We ran r2SCAN+rVV10 on CdSnSb2 [I-42d, No. 122] and found that its volume per atom is 34.4 Å³/atom.